Simulation summary

[r2SCAN] KAl(CO3)2 [R-3]: nearest neighbours (C–O) = 1.28 Å, nearest neighbours (Al–O) = 1.90 Å, nearest neighbours (K–O) = 2.71 Å
[HSE06] Ti2CuAl3 [R-3m], under biaxial strain of +1.5% in the (11-20) plane: net moment = 0.32 μB/atom
[r2SCAN] monoclinic palladium diselenide: net moment = 0.00 μB/atom
[r2SCAN with HSE06 band edges] RbPt2S3 [R-3m], Cl_S: emission width at 300 K (hole capture at charge 0) = 0.39 eV